Formula & Symmetry & Method & Remark & Mixing energy relative to Pt$_{5}$Ni and Pt$_{5}$Pd in the Amm2 structure [meV atom⁻¹] \\
\hline
monoclinic Pt$_{10}$NiPd & #8 & MACE-MPA-0 (machine-learned potential) & doubtful: the cells may differ in a second way, such as a distortion that only some of them made, so their differences needn't come from the stated change & 16.09 \\